CuCr2(P2O7)2 [P21/c]; r²SCAN+U; distance to the convex hull 0.0 meV per atom; crystal density 3.29 g/cm3
CaAl<sub>2</sub>SiN<sub>4</sub> [#31]; r2SCAN; ferroelectric switching barrier (upper bound) 291 meV per atom; potential-well depth of the polar phase (upper limit) 291 meV per atom; upper bound on the theoretical polarization switching field 55.0 MV/cm; excess energy of the non-polar reference phase over the polar crystal 291 meV per atom
SrLa<sub>3</sub>Ni<sub>2</sub>O<sub>8</sub> [#38]; r²SCAN+U; elastic stiffness constant C<sub>11</sub> 242 GPa; elastic stiffness constant C<sub>12</sub> 104 GPa; elastic stiffness constant C<sub>13</sub> 108 GPa; elastic stiffness constant C<sub>22</sub> 244 GPa; elastic stiffness constant C<sub>23</sub> 108 GPa; elastic stiffness constant C<sub>33</sub> 262 GPa
ordered CaZr<sub>0.5</sub>Ti<sub>0.5</sub>O<sub>3</sub> [#12]; r2SCAN; frequency of the lowest Γ-point optical mode (negative values denote imaginary frequencies) 69.81 1/cm; mean clamped-ion dielectric constant 4.840; orientationally averaged refractive index in the long-wavelength limit 2.200
Rb<sub>2</sub>UBrCl<sub>6</sub> [#1]; r²SCAN+U; absolute value of the spin moment μ<sub>S</sub> at the U site (SOC included) 1.03 μB; total spin moment M<sub>spin</sub> with spin–orbit coupling (SOC) 0.93 μB per formula unit
Na<sub>2</sub>LaNpO<sub>6</sub> [#14]; r²SCAN shifted to the HSE06 gap+SOC; refractive index n (λ → ∞) 2.02; high-frequency dielectric constant ε<sub>∞</sub> 4.10; RI at 589 nm 2.10; zero-frequency electronic birefringence Δn(0) 0.009; birefringence (λ = 589 nm) 0.009; Abbe number (ν<sub>d</sub>) 15
Sr<sub>3</sub>Se<sub>2</sub>S [#71]; r²SCAN+rVV10; effective hole mass parallel to a 0.70 mₑ; c-axis hole mass m<sub>h</sub>,c 0.87 mₑ; hole effective mass along b 1.0 mₑ
Ta<sub>2</sub>C (10-10) (P-3m1)/LaNi<sub>2</sub> (100) (Fd-3m) junction, coincidence cell 4; r²SCAN+rVV10; interface separation energy 3.68 J m-2; shortest film–substrate distance 2.47 Å; interfacial contact potential 1.49 eV